Computed values

We ran r²SCAN on α-iron and found that its C12 is 159.3 GPa, its C44 is 98.15 GPa, its maximum site-projected spin moment is 2.710 Bohr magnetons, its VRH Poisson's ratio is 0.341, its polycrystalline longitudinal sound velocity is 5.832 km/s and its polycrystalline transverse sound velocity is 2.863 km/s. As measured, it has a C12 of 140 GPa (α, 298 K), a C44 of 116 GPa (α, 298 K), an ordered moment of 2.2 μB (for Fe, polarized neutron diffraction), a Poisson's ratio of 0.29 (α, 298 K), a longitudinal speed of sound of 6 km/s (polycrystal, Armco iron, commercial purity) and a transverse speed of sound of 3225 m/s (polycrystal, soft iron).